Simulation summary

BEEF-vdW predicts that the (110) surface of Au3Ag2 (space group P4/m) (18.0 Å film) has a DOS within ~0.2 eV of EF of 0.258 states/eV per atom.

DFT-r2SCAN gives AgTa2F11 (space group Ibam) a mh* (∥ c) of 16 m_0 and a mh* along b of 31 m_0.

r²SCAN+rVV10 with HSE06 band edges predicts that a fluorine vacancy (VF) in AgC6F5 (space group Cmcm) (8g (0.24, 0.16, 0.25), in the defect's most favourable growth limit) (remark: further charges may be stable) has a formation energy at the VBM for charge state +1 of 1.80 eV, a formation energy at the VBM for charge state 0 of 1.89 eV and a formation energy at the VBM for charge state -1 of 4.73 eV.

DFT-r2SCAN predicts that TaAu3 (space group I4/mmm) has a formation enthalpy of 0.03 eV per atom.

DFT-r2SCAN predicts that Ti15C8 (space group Cm) has a volume per atom of 12.9 A^3/atom.

DFT-r2SCAN gives CaB2SiO6 (space group R-3) a min. optical phonon freq. at Γ (imag. as negative) of 195.0 1/cm.

DFT-PBEsol gives NaCaLuH6 (space group P-6) a min. optical phonon freq. at Γ (imag. as negative) of 46.60 1/cm, a relative permittivity εr (electronic contribution, averaged over directions) of 4.761, an isotropically averaged refractive index n(λ → ∞) of 2.182 and a birefringence (ne − no) of 0.024.

DFT-r2SCAN predicts that UPH (space group P-6m2) has a L* value of 70, a colour parameter a* of 5, a b* of -3 and a chroma (C*ab) of 6.

r²SCAN+SOC predicts that VAtO5 (space group Cc) has a valence-band spin-splitting energy of 10 meV, an α (VB spin splitting) of 0.09 eV Å, a spin-orbit-induced spin splitting in the conduction band of 16 meV and a spin-splitting coefficient α for conduction electrons of 0.45 eV Å.

DFT-r2SCAN gives SrZrTeO6 (space group P312) a refractive index for light polarized perpendicular to the c axis of 1.923 and a n (E ∥ c) of 1.688.

DFT-r2SCAN predicts that Cu2RhTeO6 (space group P-1) has a mh* (11° from a) of 2.7 m_0, a valence-band hole effective mass at an angle of 19° to the reciprocal axis c* of 6.5 m_0 and a mh* (21° from b) of 11 m_0.

DFT-r2SCAN gives Zr6C4As (space group Cmcm) an average interband ε₂ between 800 and 2500 nm of 28.